DFT results

PBEsol+DMFT gives Fe2InS2 in I4/mmm an electronic specific-heat coefficient γ of 4.355 mJ/(mol K²). PBEsol+DMFT gives Al₃Rh in P4/nmm an electronic specific-heat coefficient γ of 4.192 mJ/(mol K²).